Computed values

| Crystal | Space group | Functional | Result | measured |
|---|---|---|---|---|
| Ca₂LaNi₄Ga₂ | C2/m, #12 | r2SCAN | shear modulus 28.5 GPa; Young's modulus 75.9 GPa; Poisson ratio 0.33; density 5.86 g/cm³; hydrostatic bulk modulus 73.7 GPa; universal anisotropy index 1.1 | - |
| K₃Gd(PO₄)₂ | P2₁/m, #11 | r2SCAN | shear modulus 32.0 GPa; Young's modulus 81.4 GPa; Poisson ratio 0.27; density 3.92 g/cm³; hydrostatic bulk modulus 57.9 GPa; universal anisotropy index 0.45 | - |
| SrLa₂Te₃ | P3̄m1, #164 | r2SCAN+rVV10 | shear modulus 25.0 GPa; Young's modulus 64.4 GPa; Poisson ratio 0.29; density 5.96 g/cm³; hydrostatic bulk modulus 50.2 GPa; universal anisotropy index 3.1 | - |
| NbNiCu | P6̄m2, #187 | r2SCAN | shear modulus 68.7 GPa; Young's modulus 185 GPa; Poisson ratio 0.35; density 9.06 g/cm³; hydrostatic bulk modulus 199 GPa; universal anisotropy index 0.55 | - |
| Sc₂Ni₄P₃ | P6̄2m, #189 | r2SCAN | shear modulus 89.2 GPa; Young's modulus 228 GPa; Poisson ratio 0.28; density 5.95 g/cm³; hydrostatic bulk modulus 172 GPa; universal anisotropy index 0.01 | - |
| WNiP₂ | P6₃/mmc, #194 | r2SCAN | shear modulus 122 GPa; Young's modulus 306 GPa | - |
| ordered Ti₂Ga₂.₅Al₀.₅ | P4/m, #83 | r2SCAN | shear modulus 81.9 GPa; Young's modulus 200 GPa; Poisson ratio 0.22; density 6.04 g/cm³; hydrostatic bulk modulus 119 GPa; universal anisotropy index 0.29 | - |
| BaCuSiTe₃ | Pc, #7 | r2SCAN+rVV10 | shear modulus 14.6 GPa; Young's modulus 37.3 GPa; Poisson ratio 0.27; density 5.46 g/cm³; hydrostatic bulk modulus 27.2 GPa; universal anisotropy index 0.61 | BaCuSiTe3 (monoclinic): density = 5.444 g/cm³ (from X-ray cell) |
| Ba₂LaCu₂VO₈ | P4/mmm, #123 | r2SCAN | shear modulus 76.0 GPa; Young's modulus 192 GPa; Poisson ratio 0.26; density 6.61 g/cm³; hydrostatic bulk modulus 131 GPa; universal anisotropy index 0.32 | - |
| Pt₂AuZn₄ | Cmmm, #65 | r2SCAN | shear modulus 41.5 GPa; Young's modulus 114 GPa; Poisson ratio 0.37; density 12.7 g/cm³; hydrostatic bulk modulus 144 GPa; universal anisotropy index 2.9 | - |
| 4H-elemental silver | - | r2SCAN+rVV10 | shear modulus 32 GPa; Young's modulus 89 GPa | Ag (Fm-3m): shear modulus = 30.3 GPa (293 K, isotropic aggregate), Young's modulus = 83 GPa (polycrystal, annealed, commercial purity) |
| Sr₄AlGe₃ | Pmm2, #25 | r2SCAN | shear modulus 29.9 GPa; Young's modulus 71.8 GPa; Poisson ratio 0.20; density 4.14 g/cm³; hydrostatic bulk modulus 39.8 GPa; universal anisotropy index 0.14 | - |
| VB3 | C2/m | r2SCAN | shear modulus 253 GPa; Young's modulus 580 GPa; Poisson ratio 0.15; density 4.49 g/cm³; hydrostatic bulk modulus 270 GPa; universal anisotropy index 0.31 | - |
| SrGa₂Br₆ | R3, #146 | r2SCAN | shear modulus 3 GPa; Young's modulus 7 GPa | - |
| CaWN₃ | C2/m, #12 | r2SCAN | shear modulus 43.3 GPa; Young's modulus 116 GPa; Poisson ratio 0.34; density 6.10 g/cm³; hydrostatic bulk modulus 124 GPa; universal anisotropy index 0.98 | - |
| C₂₄H₃₀O₁₈P₆Tb₂ | P1̄, #2 | r2SCAN+rVV10 | shear modulus 9.1 GPa; Young's modulus 23.5 GPa; Poisson ratio 0.29; density 2.25 g/cm³; hydrostatic bulk modulus 17.4 GPa; universal anisotropy index 2.4 | - |